Simulation summary

Q: What does r2SCAN give for KSO3Cl (potassium chlorosulfate) (Pnma, #62)?
A: The d_NN(S–O) is 1.44 Å, the d_NN(S–Cl) is 2.14 Å and the d_NN(K–O) is 2.69 Å.

Q: What does r2SCAN give for Cu2ZnSiS4 (Pmn21) (at 600 K)?
A: The κ_lat (a axis) is 3.5 W/(m K), the phonon thermal conductivity along b is 3.0 W/(m K) and the LTC along the c-axis is 3.7 W/(m K).

Q: What does r2SCAN give for Hf5YN6 (C2/m, #12)?
A: The CIELAB lightness L* is 97, the a* value is -3, the b* coordinate in CIELAB colour space is 10 and the colour coordinate C* (CIELAB) is 10.

Q: What does r2SCAN give for EuCdO2H2Cl2 (P3m1, #156)?
A: The principal EFG component V_zz at the Eu site is 13.0 ×10²¹ V/m², the asymmetry parameter of the electric field gradient at Eu is 0.00, the abs(C_Q) for Eu is 283 MHz, the highest nuclear quadrupole resonance frequency of europium is 84.9 MHz, the principal EFG component V_zz at the Cd site is 10.0 ×10²¹ V/m² and the asymmetry parameter of the electric field gradient at Cd is 0.00.

Task: estimate the r2SCAN+rVV10 result for PtCs2I4Br2 (I4/mmm, #139).
Answer: abs(C_Q) for I 1367 MHz, highest nuclear quadrupole resonance frequency of iodine 410 MHz, principal EFG component V_zz at the Br site 56.3 ×10²¹ V/m², asymmetry parameter of the electric field gradient at Br 0.00, abs(C_Q) for Br 420 MHz and highest nuclear quadrupole resonance frequency of bromine 210 MHz

Q: What does r2SCAN+rVV10 give for KPb2Cl5 (potassium lead chloride) (P21/c, #14)?
A: The phonon contribution to the Helmholtz free energy (T = 50 K) is 20 meV atom⁻¹, the phonon contribution to the Helmholtz free energy (T = 100 K) is 13 meV atom⁻¹, the phonon contribution to the Helmholtz free energy (T = 200 K) is -15 meV atom⁻¹, the phonon contribution to the Helmholtz free energy (T = 298 K) is -55 meV atom⁻¹, the phonon contribution to the Helmholtz free energy (T = 600 K) is -221 meV atom⁻¹ and the phonon contribution to the Helmholtz free energy (T = 1000 K) is -500 meV atom⁻¹.

Q: What does r2SCAN+U give for PuRa6O8 (Fm-3m, #225)?
A: The average QTAIM charge of Ra is 1.55 e, the average QTAIM charge of Pu is 2.35 e and the average QTAIM charge of O is -1.45 e.

Task: estimate the r2SCAN result for Mg4CuO5 (I4/mmm, #139).
Answer: modulus of elasticity in shear 115 GPa and elastic modulus (E) 283 GPa

Task: estimate the r2SCAN+U result for Ba2FeCrO5 (P63/mmc).
Answer: maximum local magnetic moment 3.60 Bohr magnetons, net magnetization 0.00 T and lowest energy among non-FM spin configurations, referenced to FM -128 meV per magnetic atom

Task: estimate the HSE06+SOC result for holes in Ba4PtTi2O10 (Cmce) (remark: The holes are so heavy that they may hop rather than move in bands, which the calculation assumes).
Answer: thermopower at 300 K for a doping level of 1e+18 cm⁻³ 713 uV/K, thermopower at 300 K for a doping level of 1e+19 cm⁻³ 514 uV/K, thermopower at 300 K for a doping level of 1e+20 cm⁻³ 317 uV/K and thermopower at 300 K for a doping level of 1e+21 cm⁻³ 125 uV/K

Task: estimate the HSE12s result for AgRh8 (I4/mmm, #139) (lattice fixed to that of Pt8Ag).
Answer: electronic density of states near the Fermi level (within about 0.2 eV) 0.925 states/eV per atom

Task: estimate the HSE06 result for CuCa2N2 (I4/mmm, #139) (remark: doubtful: it includes the strain energy of another functional's geometry).
Answer: E_form -0.42 eV atom⁻¹

Q: What does r2SCAN give for NiFe2Ta (P4/mmm, #123)?
A: The volume is 12.4 Å^3/atom.

Q: What does r2SCAN give for IrRhCo (Imm2, #44)?
A: The reflectance at a wavelength of 450 nm is 73 %, the reflectance at a wavelength of 550 nm is 73 %, the reflectance at a wavelength of 633 nm is 72 % and the reflectance at a wavelength of 650 nm is 72 %.

Q: What does r2SCAN+rVV10 give for Na2PdS2 (Cmc21)?
A: The volume is 19.6 Å^3/atom.

Q: What does r2SCAN give for ordered Ge0.5Si0.5O2 (P3121, #152)?
A: The max. phonon frequency is 1127 cm⁻¹, the highest zone-centre LO frequency is 1127 cm⁻¹, the average phonon frequency ⟨ω⟩ is 497 cm⁻¹, the Debye temperature from the first moment of the phonon density of states is 954 K, the largest gap in the vibrational density of states (VDOS) is 262 cm⁻¹ and the ZPVE is 92.5 meV atom⁻¹.